Computed values

## monoclinic Nb2SrO6 (C2/m, No. 12)
DFT (r2SCAN) results
cell volume (Z = 2): 265.0 Å³
volume per atom: 14.72 Å³